Compound, Symmetry, Functional, Remark, Result
TmSc3O6, F-43m, DFT (r2SCAN), 4f moments left out, net moment 0.00 μB/formula unit
CsGdZnTeSe2, Cmcm, r²SCAN+rVV10, -, total spin moment 0.00 μB per formula unit
CoPdAu2In, P3m1, SCAN, not the ground state, magnetic moment 2.08 μB/formula unit
RbBeB3O6, P1, r²SCAN+rVV10, -, net magnetic moment 0.00 μB per formula unit
K2S2O7, C2, DFT (r2SCAN), -, total magnetic moment 0.00 μB/formula unit
NaSr6O6(O2), P21/m, DFT (r2SCAN), -, magnetic moment per formula unit 0.00 μB
ZrTaMn2Ir2Al2, P-4m2, DFT (r2SCAN), -, magnetic moment 0.00 μB/formula unit
Nb7Ni6 μ phase, -, DFT (r2SCAN), -, total magnetic moment per formula unit 1.28 μB